Calculated properties

Compound  Symmetry  System  Functional  Remark  Result
Ga6Ir5  Immm  -  r²SCAN  -  Fermi-level DOS projected onto Ir 5d orbitals (per eV per Ir atom) 0.35; Fermi-level DOS projected onto Ga 4s orbitals (per eV per Ga atom) 0.049; Fermi-level DOS projected onto Ga 4p orbitals (per eV per Ga atom) 0.16
ordered Sn0.6Si0.4  Cm  neutral Si vacancy defect (site 2 of 4), 30-site supercell  r²SCAN  -  average outward breathing displacement of the defect's nearest neighbours -0.219 Å; maximum host-atom displacement 1.066 Å
IrLa4Ru  Cmmm  -  r²SCAN  -  lanthanum 5d occupation number per atom 2.0; EF-referenced center of mass of the occupied La 5d partial DOS -1.98 eV; lanthanum 4f occupation number per atom 0.2; EF-referenced center of mass of the occupied La 4f partial DOS -2.04 eV; ruthenium 4d occupation number per atom 7.5; EF-referenced center of mass of the occupied Ru 4d partial DOS -2.02 eV
O9Ti5  P-1  -  r2SCAN+U  -  minimum Ti–O interatomic distance 1.82 Å
α-BrNTi  Pmmn  Br vacancy defect  DD-RSH-CAM  further charges may be stable  transition level ε(+1/0) measured from the VBM 2.18 eV; transition level ε(+1/0) measured down from the CBM 0.01 eV
Al2CaTe4  P4/nbm  Ca vacancy defect  r2SCAN+rVV10 with HSE06 band edges  -  ZPL position for electron capture by a center of charge 0 1.43 eV; relaxation energy for electron capture in charge state 0 0.94 eV; average phonon energy for electron capture in charge state 0 17 meV; classical barrier for nonradiative electron capture in the 0 charge state 0.06 eV
Au3Ba2Bi4Cu  P-4m2  -  r2SCAN+rVV10  -  Fermi-level DOS projected onto Ba 5d orbitals (per eV per Ba atom) 0.25; Fermi-level DOS projected onto Cu 3d orbitals (per eV per Cu atom) 0.13; Fermi-level DOS projected onto Au 5d orbitals (per eV per Au atom) 0.12; Fermi-level DOS projected onto Bi 6s orbitals (per eV per Bi atom) 0.022; Fermi-level DOS projected onto Bi 6p orbitals (per eV per Bi atom) 0.50
wurtzite Si0.5Ge0.5  -  at 2 gigapascals  r2SCANh  -  volume 20.7 Å^3/atom
Rb3Ca2H4F3  Immm  -  r²SCAN  -  average Rb Bader charge 0.83 e; average Ca Bader charge 1.58 e; average H Bader charge -0.76 e; average F Bader charge -0.86 e
AlOY3  Cmcm  -  r²SCAN  -  abs(CQ) for O 0.538 MHz; maximum oxygen nuclear quadrupole resonance (NQR) frequency 0.159 MHz
double perovskite Ca3O6W  -  -  r²SCAN  -  electric field gradient (EFG) Vzz at tungsten nuclei -5.64 ×10²¹ V/m²; EFG asymmetry (W) 0.78
TiNiGe  P-62m  -  r²SCAN  -  density of states within about 0.4 eV of the Fermi energy 0.638 states/eV per atom; highest Γ-point phonon frequency of the simulation cell 312.6 cm^-1
P-4m2 AlGaAs2(100) [zincblende (110)] on Fm-3m GeTe(100)  -  -  r2SCAN+rVV10 with HSE06 band edges  -  ΔEv (AlGaAs2 relative to GeTe) -0.88 eV; ΔEc (AlGaAs2 relative to GeTe) 0.59 eV
Sn5O(PO4)6  R-3  -  HSE  -  theoretical smallest valence-to-conduction band separation at the same k-point 4.71 eV; theoretical electronic band gap Eg with SOC included 4.71 eV; theoretical Eg^dir (with SOC) 4.71 eV
MnO8Sn2Te  Cmmm  -  r2SCAN+U  -  N(EF) including spin-orbit coupling 0.10 per eV per atom
Al2La  Imma  -  r²SCAN  -  shortest Al–Al bond length 2.70 Å; minimum La–Al interatomic distance 3.25 Å
Ba2NiPdZn6  Fm-3m  -  r²SCAN  -  electric field gradient (EFG) Vzz at barium nuclei 0.00 ×10²¹ V/m²; electric field gradient (EFG) Vzz at nickel nuclei 0.00 ×10²¹ V/m²; electric field gradient (EFG) Vzz at palladium nuclei 0.00 ×10²¹ V/m²; electric field gradient (EFG) Vzz at zinc nuclei -12.3 ×10²¹ V/m²; EFG asymmetry (Zn) 0.00; abs(CQ) for Zn 36.2 MHz
CdF4Na4O  P4/nmm  -  G0W0 from HSE06  -  lowest direct QP gap from one-shot GW starting from HSE06 4.73 eV; excess of the smallest direct quasiparticle bandgap over the fundamental one in one-shot GW from HSE06 1.71 eV
HfIr4ScSi2  Amm2  -  r²SCAN  -  scandium 3d occupation number per atom 1.9; EF-referenced center of mass of the occupied Sc 3d partial DOS -2.33 eV; hafnium 5d occupation number per atom 3.1; EF-referenced center of mass of the occupied Hf 5d partial DOS -2.95 eV; iridium 5d occupation number per atom 8.0; EF-referenced center of mass of the occupied Ir 5d partial DOS -3.19 eV
Fe2I8In  Cm  -  r2SCAN+U+rVV10  -  energy above the ground-state hull 85 meV atom⁻¹; crystallographic density Dx 4.81 g/cm3; formation energy with SOC -0.364 eV atom⁻¹
hematite (Fe2O3)  -  temperature: 300 K  r2SCAN+U  -  median mean free path (MFP) of heat-conducting phonons 58 nm; median speed of heat-carrying phonons 4.1 km s⁻¹; κ-weighted median phonon relaxation time 13 ps
Ba2O6PdTh  R-3  -  r²SCAN  -  crystallographic density Dx 7.63 g/cm3; energy relative to competing phases 16 meV atom⁻¹; cohesive energy per atom 5.76 eV atom⁻¹
Ag3Al2Sr  Pnma  -  r²SCAN  -  minimum Ag–Al interatomic distance 2.62 Å; minimum Sr–Ag interatomic distance 3.27 Å
Cs3PaTe6U2  C2/m  -  r2SCAN+rVV10  -  largest sphere-integrated spin magnetic moment 2.78 μB
orthorhombic InO4V  -  N replacing O, 8g site at (0.24, 0.98, 0.25)  r2SCAN with HSE06 band edges  -  transition level ε(+1/0) measured from the VBM 0.86 eV; transition level ε(+1/0) measured down from the CBM 3.84 eV; transition level ε(0/-1) measured from the VBM 2.29 eV; transition level ε(0/-1) measured down from the CBM 2.42 eV
Mg2ZrS4  Cmcm  -  r²SCAN  -  shear modulus 43.9 GPa; modulus of elasticity 111 GPa; Poisson's ratio ν 0.27; crystallographic density Dx 3.38 g/cm3; bulk modulus 78.9 GPa; universal anisotropy index A^U 0.38
(130)-oriented AuCs4 surface  Cmmm  -  r2SCAN+rVV10  -  surface formation energy 0.13 J m⁻²
Ag2O4SiZn  I-4  -  LDA  doubtful: it includes the strain energy of another functional's geometry  ΔHf -1.62 eV atom⁻¹
Au4Sr  C2/m  -  r²SCAN  metallic, and in good metals electrons carry most of the heat  bulk modulus divided by modulus of rigidity 4.50; speed of sound (longitudinal) 2.81 km s⁻¹; transverse elastic wave velocity vt 1.16 km s⁻¹; mean sound velocity vm 1.32 km s⁻¹; θ_Debye 139 K; theoretical minimum κL 0.36 W/m·K
a-W50Si10B40  -  -  r²SCAN  a learned potential made the glass  mass density ρm 13.9 g/cm3
film of trigonal PtSe2(0001) on scheelite-type CaZnF4(112)  -  -  r2SCAN+rVV10 with HSE06 band edges  this method failed a lab check: a barrier's change between two metals on one substrate  n-type barrier height 3.40 eV; p-type barrier height 4.42 eV
AlFeLiTe4  Pc  -  r²SCAN  -  total magnetic moment per atom 0.00 μB/atom